Compound	Symmetry	Theory	Result
AuIn3Ni2	Cmmm, no. 65	PET-OMat-S (machine-learned potential)	volume of the conventional unit cell 231.4 Å³; number of formula units Z 2
B4Ca2Pt2Rh3	Fmmm, no. 69	HSE06	volume of the conventional unit cell 611.7 Å³; number of formula units Z 4; volume per atom 13.90 Å³
AlBiSe	Pnma, no. 62	LAK	volume of the conventional unit cell (Z = 4) 370.4 Å³
cubic hafnium oxide	Fm-3m, no. 225	r2SCAN	volume of the conventional unit cell (Z = 4) 127.5 Å³
FeIrO4	I4_1md, no. 109	r2SCAN	volume of the conventional unit cell 247.4 Å³; number of atoms in the cell 24
CdHgSe2	Pmn21	PBE	volume of the conventional unit cell 243.2 Å³; number of atoms in the cell 8; volume per atom 30.40 Å³
spessartine (Al2Mn3O12Si3)	-	r²SCANh	volume of the conventional unit cell 1554 Å³; number of formula units Z 8; volume per atom 9.710 Å³
MoS6Ta2	P3m1, no. 156	rev-vdW-DF2	volume of the conventional unit cell (Z = 1) 169.3 Å³; volume per atom 18.81 Å³
zinc-blende GeSi	-	AM05	volume of the conventional unit cell 174.0 Å³; number of formula units Z 4
Bi2Ca6S9	C2/c, no. 15	r2SCAN	volume of the conventional unit cell (Z = 4) 1680 Å³; volume per atom 24.70 Å³
Sc2In2GaN5	R3m	MACE-MPA-0 (machine-learned potential)	volume of the conventional unit cell (hexagonal axes) 352.7 Å³; number of atoms in the cell 30
MnCoSb	P4/nmm	r2SCAN	volume of the conventional unit cell (Z = 2) 100.5 Å³
AlLa2O6Tl	P4/mmm, no. 123	PET-OMat-S (machine-learned potential)	volume of the conventional unit cell (Z = 1) 135.3 Å³
cubic zinc telluride	-	SevenNet-l3i5 (machine-learned potential)	volume of the conventional unit cell (8 atoms) 236.7 Å³
P2SbSn4	R-3m, no. 166	PBEsol	volume of the conventional unit cell (hexagonal axes, 21 atoms) 515.3 Å³; volume per atom 24.54 Å³
AlTa	P-6m2, no. 187	rSCAN	volume of the conventional unit cell (2 atoms) 34.12 Å³
EuGe26SeSi26	R3m, no. 160	r2SCAN	volume of the conventional unit cell (hexagonal axes) 3520 Å³; number of formula units Z 3
GePd2Si	Pmc2_1, no. 26	PBEsol	volume of the conventional unit cell 121.5 Å³; number of atoms in the cell 8
C6FRb	P3m1, no. 156	r²SCAN+rVV10	volume of the conventional unit cell (Z = 1) 103.2 Å³
Hg2InRbTe4	I222, no. 23	r²SCAN+rVV10	volume of the conventional unit cell (Z = 2) 601.8 Å³
CoGaGe	P4/nmm, no. 129	r2SCAN	volume of the conventional unit cell 85.19 Å³; number of atoms in the cell 6
CNZr2	P4/mmm, no. 123	PBE	volume of the conventional unit cell 50.38 Å³; number of formula units Z 1
CuPbRhTi	F-43m, no. 216	revTPSS	volume of the conventional unit cell 252.0 Å³; number of formula units Z 4; volume per atom 15.75 Å³
defect chalcopyrite zinc gallium selenide	I-4, no. 82	PBE	volume of the conventional unit cell (Z = 2) 350.8 Å³; volume per atom 25.06 Å³
GaMgRu	Pmmm, no. 47	PET-OMat-S (machine-learned potential)	volume of the conventional unit cell 55.66 Å³; number of atoms in the cell 3
AlSb	I4_1/amd, no. 141	PBEsol	volume of the conventional unit cell 178.9 Å³; number of formula units Z 4
wurtzite zinc oxide	-	PBEsol	volume of the conventional unit cell 47.16 Å³; number of atoms in the cell 4
NbMoCH	I-4m2, no. 119	r2SCAN	volume of the conventional unit cell (Z = 4) 161.8 Å³
Na2MgSn	P63/mmc	HSE06+D3	volume of the conventional unit cell 203.8 Å³; number of atoms in the cell 8; volume per atom 25.47 Å³
Ag7NiSb8S8	P1	r²SCAN+rVV10	volume of the conventional unit cell (24 atoms) 615.1 Å³
Eu2H3O9P3	P-1, no. 2	r2SCAN	volume of the conventional unit cell (34 atoms) 448.8 Å³
Bi2CaNa4	R-3m, no. 166	HSE06+D3	volume of the conventional unit cell (hexagonal axes) 576.7 Å³; number of atoms in the cell 21; volume per atom 27.46 Å³